{"compound": "F6GaInSn", "space_group": "P3m1", "method": "r2SCAN+rVV10", "upper limit of the energy barrier to polarisation reversal [meV atom⁻¹]": 299, "upper bound on the polar well depth [meV atom⁻¹]": 299, "upper bound on the ideal switching field [MV/cm]": 64.5, "E_nonpolar − E_polar [meV atom⁻¹]": 299}
{"compound": "BiS2", "space_group": "P21", "method": "r2SCAN+rVV10", "upper limit of the energy barrier to polarisation reversal [meV atom⁻¹]": 8.4, "upper bound on the polar well depth [meV atom⁻¹]": 8.4, "upper bound on the ideal switching field [MV/cm]": 22.2, "E_nonpolar − E_polar [meV atom⁻¹]": 8.4}
{"compound": "N11Si6Y3", "space_group": "P4bm", "method": "DFT-r2SCAN", "upper limit of the energy barrier to polarisation reversal [meV atom⁻¹]": 356, "upper bound on the ideal switching field [MV/cm]": 57.1, "E_nonpolar − E_polar [meV atom⁻¹]": 356}
{"compound": "Ba2Ga2SiO7", "space_group": "P21", "method": "DFT-r2SCAN", "upper limit of the energy barrier to polarisation reversal [meV atom⁻¹]": 150, "upper bound on the polar well depth [meV atom⁻¹]": 90.9, "upper bound on the ideal switching field [MV/cm]": 669, "E_nonpolar − E_polar [meV atom⁻¹]": 90.9}